Computed values

Formula; Space group; Method; Mass density [g cm⁻³]; Decomposition energy ΔEd (compound minus competing phases) [meV per atom]; E_coh [eV/atom]; D(EF) [per eV per atom]
Ti2MoAs5; C2/m, no. 12; r2SCAN+rVV10; 6.60; 121; 4.44; 0.37